First-principles data

We ran r2SCAN+SOC on hole transport in CaLa2PtO6 (P21/c, No. 14) (remark: The holes are so heavy that they may hop rather than move in bands, which the calculation assumes) and found that its highest power factor over relaxation time (300 K) is 6.2 ×10¹⁰ W/(m K² s), its highest power factor over relaxation time (600 K) is 7.5 ×10¹⁰ W/(m K² s) and its highest power factor over relaxation time (900 K) is 6.8 ×10¹⁰ W/(m K² s).
We ran r2SCAN+rVV10 with HSE06 band edges on P-4m2 HgCdTe2(001) [zincblende (100)] on P4/nmm CaHI(001) and found that its valence offset (film less substrate) is 1.71 eV and its conduction offset (film less substrate) is -1.77 eV.
We ran DFT-r2SCAN on Mg5Au6Al (Immm, No. 71) and found that its formation energy is -0.6 eV/atom.
When Mn3Pt/amorphous silica is calculated with r2SCAN with HSE06 band edges (remark: a learned potential made the glass; doubtful), the hole barrier is 4.899 eV.
We ran DFT-r2SCAN on TaV5Pt2 (P-4m2, No. 115) and found that its states at the Fermi level per eV per atom of its element (Ta 5d) is 0.45, its states at the Fermi level per eV per atom of its element (V 3d) is 1.06 and its states at the Fermi level per eV per atom of its element (Pt 5d) is 0.35.
We ran r2SCAN+rVV10 on C4H4ClN3 (P21/c, No. 14) and found that its electrons per atom (filled shells, Cl 3p) is 5.1 and its band centre from the valence band top (filled shells, Cl 3p) is -3.23 eV.
We ran DFT-r2SCAN on K3NiO2 (P41212) and found that its magnetic moment is 0.2 μB/atom.
We ran DFT-r2SCAN on HfTiSi2As2 (P4mm) and found that its states at Fermi level with spin-orbit coupling is 0.32 per eV per atom.
We ran DFT-r2SCAN on Al2Ge3N4 (R-3m) and found that its volume is 12 Å³/atom.
We ran r2SCAN+rVV10 and r2SCAN on Ga2AlAsTe3 (Cm) and found that its elastic constant (C11) is 95.5 GPa, its elastic constant (C12) is 13.4 GPa, its elastic constant (C13) is 23.0 GPa, its elastic constant (C22) is 95.1 GPa, its elastic constant (C23) is 26.3 GPa and its elastic constant (C33) is 79.0 GPa.
We ran DFT-r2SCAN on Mn3IrB (Pm-3m, No. 221) and found that its largest atomic moment is 2.98 μB, its magnetisation is 0.00 T, its size of the spin polarisation at Fermi level is 0.00 % and its lead of parallel spins over the best other order is -136 meV per magnetic atom.
We ran r2SCAN+rVV10 on Cs4ZrO4 (P21/c, No. 14) and found that its formation energy is -2.3 eV/atom.
We ran r2SCAN+rVV10 on Y8Bi3Te4Se (R-3m, No. 166) and found that its mean Bader charge (Y) is 1.67 e, its mean Bader charge (Bi) is -1.79 e, its mean Bader charge (Te) is -1.56 e and its mean Bader charge (Se) is -1.74 e.
We ran DFT-r2SCAN on BaGeF6 (R-3m, No. 166) and found that its quadrupole coupling size (Ge) is 4.77 MHz, its highest NQR line (Ge) is 0.795 MHz, its field gradient Vzz (F) is 11.8 ×10²¹ V/m² and its field gradient's asymmetry (F) is 0.29.
When LaPdSb(10-12) surface (P63/mmc, No. 194) (PdSb termination above 2 La) is calculated with r2SCAN+rVV10, the tensile surface stress averaged over directions is 1.3 N/m.
We ran r2SCAN+rVV10 on face-centered cubic platinum(111) on top of trigonal Ti3O(0001) and found that its work of separation is 6.52 J/m², its shortest distance across is 2.39 Å and its contact potential is 1.10 eV.
When La2Pd2SiAs (P-6m2) is calculated with DFT-r2SCAN, the electrons per atom (filled shells, La 5d) is 1.9, the band centre from the Fermi level (filled shells, La 5d) is -2.40 eV, the electrons per atom (filled shells, La 4f) is 0.2, the band centre from the Fermi level (filled shells, La 4f) is -1.61 eV, the electrons per atom (filled shells, Pd 4d) is 9.2 and the band centre from the Fermi level (filled shells, Pd 4d) is -3.22 eV.
We ran HSE06+SOC on holes in Cu2MgSiS4 (Pmn21) and found that its highest power factor over relaxation time (with a coefficient of at least 100 microvolt per K, 300 K) is 6.9 ×10¹⁰ W/(m K² s).
When VFePd6 (P4/mmm, No. 123) is calculated with DFT-r2SCAN, the nearest neighbours (Fe–Pd) is 2.73 Å, the nearest neighbours (Pd–Pd) is 2.73 Å and the nearest neighbours (V–Pd) is 2.73 Å.
When Ta6NbMo2 (C2/m, No. 12) is calculated with DFT-r2SCAN, the shear modulus is 66.0 GPa, the Young's modulus is 179 GPa, the Poisson ratio is 0.36, the density is 14.5 g/cm³, the hydrostatic bulk modulus is 211 GPa and the universal anisotropy index is 0.18.
We ran DFT-r2SCAN on ScZr3Mn8 (Cm, No. 8) and found that its volume is 17 Å³/atom.
When TaTi2Mo9 (Immm) is calculated with DFT-PBEsol, the density of states within about 0.4 eV of the Fermi level is 0.679 states/eV per atom, the shear modulus (Hill average) is 89.46 GPa, the Young's modulus (Hill average) is 239.3 GPa, the highest zone-centre vibration of the computed cell is 296.1 cm⁻¹, the energy of mixing from TaMo3 and TiMo3 in the Fm-3m structure is -2.758 meV/atom and the Poisson's ratio (Hill average) is 0.338.
We ran DFT-r2SCAN on Na2AlSi3ON5 (P31) and found that its bulk modulus is 178 GPa.
When a freestanding sheet of SnTe (Pnma, No. 62) (thickness 1 layer) is calculated with DFT-r2SCAN, the surface ionization energy is 4.2 eV.
We ran r2SCAN+rVV10 shifted to the HSE06 gap on SrLaCuTe3 (Cmcm, No. 63) and found that its computed onset above band gap is 0.59 eV, its onset of direct absorption at 10 per μm is 2.87 eV, its direct absorption at 589 nm is 3.0 per μm and its efficiency of an ideal solar cell 0.5 μm thick by direct absorption is 15.9 %.
We ran DFT-r2SCAN on Sr2CuIn (Amm2, No. 38) and found that its mean Bader basin volume (Sr) is 24.7 Å³, its mean Bader basin volume (Cu) is 36.0 Å³ and its mean Bader basin volume (In) is 45.8 Å³.
When the gallium nitride–In0.25Al0.1875Ga0.5625N heterointerface, pseudomorphic on GaN(0001) is calculated with HSE06+SOC, the electron barrier from the first layer into the second is -0.459 eV, the computed first layer's gap is 3.223 eV and the computed second layer's gap is 2.684 eV.
We ran HSE06+SOC on negative charge carriers (e⁻) in Ba2LaAg5S6 (C2/m, No. 12) and found that its highest power factor over relaxation time (300 K) is 4.7 ×10¹⁰ W/(m K² s), its highest power factor over relaxation time (600 K) is 10 ×10¹⁰ W/(m K² s) and its highest power factor over relaxation time (900 K) is 16 ×10¹⁰ W/(m K² s).
We ran DFT-r2SCAN on ScPd4Au4 (I4/mmm, No. 139) and found that its formation energy is -0.5 eV/atom.
When Li on Mg's site in AgMgGaSe3 (Cm) (in the growth that favours it most) is calculated with r2SCAN+rVV10 with HSE06 band edges (remark: further charges may be stable), the formation energy with Fermi level in mid gap is -0.01 eV.
We ran DFT-r2SCAN on SrScPt2Ga (I-4m2, No. 119) and found that its bulk modulus is 97 GPa.
We ran CAM-B3LYP on BeAg2SnTe4 (I-4) and found that its computed band gap is 3.6 eV.